Calculated properties

Compound  Symmetry  Method  Result
La2AgF8  C2/m  r2SCAN  energy above the convex hull 113 meV atom⁻¹; cohesive energy 5.14 eV/atom; mass per unit volume 4.90 g/cm^3
tavorite-type lithium vanadium fluorophosphate  -  r2SCAN+U  lattice vibrational free energy at 50 K 85 meV atom⁻¹; lattice vibrational free energy at 100 K 84 meV atom⁻¹; lattice vibrational free energy at 200 K 78 meV atom⁻¹; lattice vibrational free energy at 298 K 65 meV atom⁻¹; lattice vibrational free energy at 600 K -8 meV atom⁻¹; lattice vibrational free energy at 1000 K -156 meV atom⁻¹